First-principles data

| Compound | Symmetry | Functional | Result |
|---|---|---|---|
| KSbBrF₃ | P1̄ | r²SCAN | unit-cell volume 249.8 Å³; number of atoms in the cell 12 |
| Mo₁₁V | Immm | r²SCAN | unit cell volume 370.6 Å³; number of formula units Z 2 |
| TiFeF₈ | Pmn2₁ | r2SCAN+U+rVV10 | unit cell volume 244.0 Å³; number of atoms in the cell 20; volume per atom 12.20 Å³ |
| In₂TlRbCl₄ | P2/m | optB88-vdW | unit-cell volume (8 atoms) 270.2 Å³ |
| Pb2ZrRuO6 | R3m | SevenNet-0 (machine-learned potential) | unit cell volume (hexagonal axes) 417.5 Å³; number of atoms in the cell 30; volume per atom 13.92 Å³ |
| InRh₂Li | Fm3̄m | r²SCAN | unit cell volume 235.9 Å³; number of formula units Z 4; volume per atom 14.74 Å³ |
| 2H-NiBaO₃ | P6₃/mmc | r2SCAN+U+rVV10 | unit cell volume (10 atoms) 130.0 Å³ |
| TaW6 | I4/mmm | PET-MAD-S 1.6 (machine-learned potential) | unit-cell volume (Z = 2) 226.7 Å³ |
| Be₄Hg₂S₃Se₃ | P3m1 | LDA | volume of the unit cell 221.6 Å³; number of atoms in the cell 12 |
| GaCd₂CuTeS₃ | Cm | PET-OMat-S (machine-learned potential) | volume of the conventional unit cell 393.4 Å³; number of atoms in the cell 16 |
| Ni₂CoGe₆ | I4/mmm | GGA-PBE | unit cell volume (18 atoms) 281.4 Å³ |
| Y4VP2Se | P2/m | BEEF-vdW | cell volume 193.5 Å³; number of atoms in the cell 8 |
| CeHI₂ | P6₃/mmc | r2SCAN+D3(BJ) | conventional cell volume (Z = 2) 231.4 Å³; volume per atom 28.92 Å³ |
| Zn₄Cd₂Se₃Te₃ | P3m1 | r²SCAN | volume of the unit cell 331.7 Å³; number of formula units Z 1; volume per atom 27.64 Å³ |
| WCu₂O₄ | P4/nbm | r²SCAN | conventional cell volume (14 atoms) 185.2 Å³ |
| Co | Fm-3m | PW91 | unit cell volume 43.91 Å³; number of atoms in the cell 4; volume per atom 10.98 Å³ |
| Pb₅S₂Se₂Te | R3̄m | PET-OMat-S (machine-learned potential) | unit cell volume (hexagonal axes) 894.0 Å³; number of atoms in the cell 30 |
| SnHfO₄ | C2/m | SevenNet-l3i5 (machine-learned potential) | volume of the unit cell (Z = 4) 340.8 Å³ |
| ZrHfO₄ | P4̄m2 | GGA-PBE | cell volume V (6 atoms) 68.32 Å³ |
| MgNaAsO₄ | Pnma | r²SCAN | unit cell volume (Z = 4) 325.4 Å³ |
| Rb2Mg2H4ClF | I4/mmm | PBEsol+D3(BJ)-ATM | unit-cell volume (Z = 2) 305.6 Å³; volume per atom 15.28 Å³ |
| Sn₂CGe | P4̄m2 | PET-OMAD-S (machine-learned potential) | volume of the unit cell 86.51 Å³; number of formula units Z 1 |
| AlSb | - | GGA-PBEsol | unit-cell volume (Z = 4) 241.3 Å³ |
| Ni₂HTeO₆ | P1 | r2SCAN+U | cell volume (10 atoms) 103.7 Å³ |